| Crystal | Symmetry | Functional | Result |
|---|---|---|---|
| HfBaSi₂O₇ | C2, No. 5 | DFT (r2SCAN) | electrons per atom (filled shells, O 2p) 5.1; band centre from the valence band top (filled shells, O 2p) -2.42 eV |
| Ni₆Zr₅Mg | Immm, No. 71 | DFT (r2SCAN) | electrons per atom (filled shells, Zr 4d) 3.2; band centre from the Fermi level (filled shells, Zr 4d) -2.55 eV; electrons per atom (filled shells, Ni 3d) 8.8; band centre from the Fermi level (filled shells, Ni 3d) -2.23 eV |
| PbPtP₂O₈ | C2/m, No. 12 | DFT (r2SCAN) | electrons per atom (filled shells, Pb 6s) 2.0; band centre from the valence band top (filled shells, Pb 6s) -5.59 eV; electrons per atom (filled shells, Pb 6p) 0.7; band centre from the valence band top (filled shells, Pb 6p) -4.13 eV; electrons per atom (filled shells, Pt 5d) 7.6; band centre from the valence band top (filled shells, Pt 5d) -3.88 eV |
| In₂Ag₉Ba₃ | Immm, No. 71 | DFT (r2SCAN) | electrons per atom (filled shells, Ba 5p) 6.0; band centre from the Fermi level (filled shells, Ba 5p) -13.89 eV; electrons per atom (filled shells, Ag 4d) 9.9; band centre from the Fermi level (filled shells, Ag 4d) -4.83 eV; electrons per atom (filled shells, In 5s) 1.6; band centre from the Fermi level (filled shells, In 5s) -5.31 eV |